{"formula": "SnV4O12", "sg": "C2", "xc": "r2SCAN+rVV10", "unit cell volume [Å³]": 489.9, "number of formula units Z": 2, "volume per atom [Å³]": 14.41}
{"formula": "BaAg2GeSSe3", "sg": "Cm", "xc": "GGA-PBEsol", "unit cell volume [Å³]": 403.5, "number of atoms in the cell": 16, "volume per atom [Å³]": 25.22}
{"formula": "SiGeN2O", "sg": "P21", "xc": "MACE-MPA-0+D3(BJ) (machine-learned potential)", "volume of the conventional unit cell [Å³]": 128.7, "number of formula units Z": 2}
{"formula": "Hf2TiTe6", "sg": "C2/m", "xc": "rev-vdW-DF2", "cell volume V (Z = 2) [Å³]": 536.7}